Computed values

When La2CoZrO6 (space group #225) is calculated with MACE-MPA-0 (machine-learned potential) (remark: not the ground state), the unit cell volume (40 atoms) is 531.4 Å³ and the volume per atom is 13.28 Å³. We ran r2SCAN+rVV10 on NiMoP2 (space group #194) and found that its unit cell volume (Z = 2) is 106.3 Å³ and its volume per atom is 13.29 Å³. We ran HISS on Cu2CdSiSe2Te2 (space group #5) and found that its unit cell volume (16 atoms) is 401.7 Å³ and its volume per atom is 25.11 Å³. We ran r2SCAN+rVV10 on CaGeBi (space group #63) and found that its unit cell volume (Z = 4) is 322.8 Å³. When HfW2O8 (space group P213) is calculated with r2SCAN, the unit cell volume (Z = 4) is 771.3 Å³ and the volume per atom is 17.53 Å³. When ordered Cs0.5K0.5HBr2 (space group #97) is calculated with r2SCAN, the unit cell volume is 510.9 Å³, the number of atoms in the cell is 16 and the volume per atom is 31.93 Å³. When MgCuAs (space group #120) is calculated with r2SCAN, the unit cell volume is 795.8 Å³, the number of formula units Z is 16 and the volume per atom is 16.58 Å³. We ran r2SCAN on CaZr(BO3)2 (space group R-3) and found that its unit cell volume (hexagonal axes, Z = 3) is 340.5 Å³.